[r²SCAN] Gd2Ba6Te3O18 (P-3, trigonal) (remark: the magnetic order is undecided): maximum local magnetic moment = 6.82 μ_B, spontaneous magnetization = 0.00 T, min(E_non-FM) − EFM = 0.0 meV per magnetic atom
[r²SCAN] Mn2YSi2 (I4/mmm, tetragonal): maximum local magnetic moment = 2.38 μ_B, spontaneous magnetization = 0.00 T, absolute DOS spin polarization at EF = 0.00 %, min(E_non-FM) − EFM = -28 meV per magnetic atom; vs experiment: ordered moment = 2.4 μB (for Mn)
[r²SCAN] La4CoSi5O18 (Pm) (remark: the magnetic order is undecided): maximum local magnetic moment = 2.98 μ_B, spontaneous magnetization = 0.14 T, min(E_non-FM) − EFM = -1 meV per magnetic atom
[r2SCAN+rVV10] GeRu2O7 (Pnna, orthorhombic): maximum local magnetic moment = 0.99 μ_B, spontaneous magnetization = 0.00 T, min(E_non-FM) − EFM = -125 meV per magnetic atom
[r²SCAN] Zr2Co3Ga (P63/mmc): maximum local magnetic moment = 1.58 μ_B, spontaneous magnetization = 0.00 T, absolute DOS spin polarization at EF = 0.00 %, min(E_non-FM) − EFM = -16 meV per magnetic atom
[r²SCAN] Sc4O (Cmm2, orthorhombic): maximum local magnetic moment = 0.39 μ_B, spontaneous magnetization = 0.00 T, absolute DOS spin polarization at EF = 0.00 %, min(E_non-FM) − EFM = -5 meV per magnetic atom
[r2SCAN+rVV10] MnZnGa (P63/mmc): maximum local magnetic moment = 3.68 μ_B, spontaneous magnetization = 0.00 T, absolute DOS spin polarization at EF = 0.00 %, min(E_non-FM) − EFM = -46 meV per magnetic atom
[HSE] V4MnO5 (C2/m, monoclinic): maximum local magnetic moment = 4.17 μ_B, spontaneous magnetization = 0.00 T, min(E_non-FM) − EFM = -291 meV per magnetic atom
[r²SCAN] NiMnY (Imma, orthorhombic): maximum local magnetic moment = 3.47 μ_B, spontaneous magnetization = 0.73 T, absolute DOS spin polarization at EF = 25 %, min(E_non-FM) − EFM = 79 meV per magnetic atom
[r²SCAN] Ti4Fe2AlC5 (P63/mmc): maximum local magnetic moment = 1.45 μ_B, spontaneous magnetization = 0.00 T, absolute DOS spin polarization at EF = 0.00 %, min(E_non-FM) − EFM = -126 meV per magnetic atom
[r2SCAN+U] MoCu3La4O12 (P63/mmc, hexagonal) (remark: the magnetic order is undecided): maximum local magnetic moment = 0.62 μ_B, spontaneous magnetization = 0.00 T, min(E_non-FM) − EFM = -40 meV per magnetic atom
[r²SCAN] RuBiO4 (P21/c, monoclinic): maximum local magnetic moment = 1.26 μ_B, spontaneous magnetization = 0.00 T, min(E_non-FM) − EFM = -162 meV per magnetic atom
[r2SCAN+rVV10] Y5Ge2Te2 (Cmce) (remark: the magnetic order is undecided): maximum local magnetic moment = 0.09 μ_B, spontaneous magnetization = 0.03 T, absolute DOS spin polarization at EF = 5 %
[r²SCAN] Ni8YCa3 (R3m, rhombohedral) (remark: the magnetic order is undecided): maximum local magnetic moment = 0.22 μ_B, spontaneous magnetization = 0.09 T, absolute DOS spin polarization at EF = 32 %, min(E_non-FM) − EFM = 2 meV per magnetic atom
[r²SCAN] Li2Lu2Y4N7 (R3m) (remark: the magnetic order is undecided): maximum local magnetic moment = 0.15 μ_B, spontaneous magnetization = 0.03 T, absolute DOS spin polarization at EF = 45 %, min(E_non-FM) − EFM = 1 meV per magnetic atom
[r2SCAN+rVV10] Au2UTe6 (Cmcm): maximum local magnetic moment = 2.12 μ_B, spontaneous magnetization = 0.00 T, absolute DOS spin polarization at EF = 0.00 %, min(E_non-FM) − EFM = -14 meV per magnetic atom